Compound; Space group; Case; Functional; Remark; Result
AuCuF₅; C2/c; -; r2SCAN+rVV10; -; "E_above_hull 59 meV per atom; cohesive energy of the solid 3.19 eV/atom; density 6.48 g/cm3; SOC-corrected formation energy -1.440 eV/atom"
CsKHfO3; Cmcm; -; r2SCAN; -; "E_above_hull 0.0 meV per atom; cohesive energy of the solid 5.46 eV/atom; density 5.53 g/cm3; SOC-corrected formation energy -2.723 eV/atom"
GdScO3; R-3; at 300 K; r2SCAN; -; "ω at 50% κph accumulation (100 nm grains) 69 cm^-1; ω at 90% κph accumulation (100 nm grains) 270 cm^-1"
Mn₈TiZr₃; P3m1; -; r2SCAN; -; K0 84 GPa
In₂Pt₃PdY₂; P3m1; -; r2SCAN; -; "hyperbolic window width 0.00 eV; ⟨ε2^inter⟩ (800–2500 nm) 36"
V₃B₄; Immm; (015) facet; r2SCAN; -; work function φ 4.73 eV
C₁₃H₁₇NO₂Se; P1̄; -; r2SCAN+rVV10; -; "2p orbital population per C atom (occupied states) 2.8; centre of gravity of the occupied C 2p states with respect to the top of the valence band -5.49 eV; 1s orbital population per H atom (occupied states) 0.7; centre of gravity of the occupied H 1s states with respect to the top of the valence band -5.81 eV; 2p orbital population per O atom (occupied states) 4.3; centre of gravity of the occupied O 2p states with respect to the top of the valence band -5.08 eV"
CsBr₂F; P4/mmm; -; r2SCAN+rVV10; "has imaginary modes; without LO-TO splitting"; highest-frequency Γ mode without LO–TO splitting 280 cm^-1
Mg2HgTe3; Cc; -; r2SCAN with spin–orbit coupling; -; "intrinsic electrical conductivity in the most conductive direction divided by the relaxation time at 900 K 0.00048 ×10¹⁸ per Ω m s; σ/τ (no doping, second principal direction, T = 900 K) 0.00038 ×10¹⁸ per Ω m s; relaxation-time-normalized conductivity at 900 K (undoped, third-highest principal value) 0.00037 ×10¹⁸ per Ω m s"
amorphous Fe57Si20P18B5; -; -; r2SCAN; a learned potential made the glass; "density 6.233 g/cm3; average CN 10.6; bond length averaged over all bonds 2.477 Å; energy of formation ΔEf -0.0820 eV/atom"
TaSi₂–Si(111) interface, with S segregated at the interface; -; -; r2SCAN with HSE06 band edges; this method failed its lab check; "Schottky barrier height for electrons 0.35 eV; Schottky barrier height for holes 0.77 eV"
Sr3ZnBi; C2/m; -; r2SCAN+rVV10; -; magnetic moment 0.00 μB per atom
Be₃Mo₂B₂; C2/m; -; r2SCAN; -; "reflectance dip wavelength 400 nm; dip reflectivity R_dip 45 %"
RhLi₃H₄; Cmcm; -; r2SCAN with spin–orbit coupling; The undoped crystal's own electrons and holes change the coefficient by 10 μV/K or more up to 10¹⁹ per cm³ at 600 K and up to 10²⁰ at 900 K, and the second set's often at heavier doping and lower temperature too. Those values, of which some even have their sign reversed, hang on the gap, and on giving electrons and holes the same relaxation time. r2SCAN usually makes a gap too narrow. HSE06 gives these bands a gap of 1.00 eV; "intrinsic carrier concentration ni at room temperature 2.8e+15 per cm³; intrinsic carrier concentration ni at T = 600 K 1.2e+18 per cm³; intrinsic carrier concentration ni at T = 900 K 1.2e+19 per cm³"
amorphous ZrO₂ covered by Ru₃Be; -; -; r2SCAN with HSE06 band edges; "a learned potential made the glass; doubtful"; Schottky barrier height for holes 3.546 eV
Al₂InPAs₂; Immm; -; vdW-DF3-opt2; -; electronic density of states near the Fermi level (within about 0.2 eV) 0.392 states/eV per atom
Co₄GeAs₃; Pm; -; r2SCAN; -; "3d orbital population per Co atom (occupied states) 8.0; EF-referenced center of mass of the occupied Co 3d partial DOS -2.10 eV; 4s orbital population per Ge atom (occupied states) 1.5; EF-referenced center of mass of the occupied Ge 4s partial DOS -9.23 eV; 4p orbital population per Ge atom (occupied states) 2.8; EF-referenced center of mass of the occupied Ge 4p partial DOS -4.12 eV"
Cd₄TeSeS₂; I4̄2m; -; r2SCAN and r2SCAN+rVV10; -; "ordinary index of refraction no (E ⊥ c) 2.521; refractive index for polarisation parallel to the c-axis 2.515"
OsTcWSc; F4̄3m; -; r2SCAN; -; "CIELAB lightness 82; colour parameter a* -1; yellowness (b*) -3; C* 3"
NiPt; P2₁3; -; PBEsol+DMFT; -; "largest local d moment surviving at long times in the paramagnet 0.405 μB; largest instantaneous d-shell magnetic moment 1.080 μB; quasiparticle mass enhancement factor m*/mb 1.730"
Sr5O4; I4/m; (001) surface, 10.4 Å film; HISS+SOC; -; VBM depth below vacuum 2.25 eV
SnMnY₂O₆; R3; -; r2SCAN+U; -; "rms vibrational amplitude of yttrium along a single axis at T = 0 K 0.036 Å; rms vibrational amplitude of manganese along a single axis at T = 0 K 0.044 Å; rms vibrational amplitude of tin along a single axis at T = 0 K 0.031 Å; rms vibrational amplitude of oxygen along a single axis at T = 0 K 0.056 Å"
Ga₂Au₂ScY; -; thin film exposing the (112̄0) face, thickness of about 9 Å, with substitution of the outermost Au by Ag; rev-vdW-DF2; -; work function φ 4.36 eV
SrNiSi3; I4mm; (100) surface, ending in SrNiSi3 over SrNiSi3; r2SCAN; -; "outward displacement of the outermost Sr atoms relative to the slab centre 0.12 Å; outward displacement of the outermost Ni atoms relative to the slab centre -0.21 Å"